Calculated properties

r2SCAN+rVV10 shifted to the HSE06 gap predicts that BaSe2 (space group C2/m) has a calculated blueshift of the absorption onset from the bandgap of 0.00 eV, a threshold energy for direct absorption of 10 per micrometer of 1.58 eV and a theoretical maximum power conversion efficiency of a 0.5 μm thick solar cell from direct absorption of 32.4 %.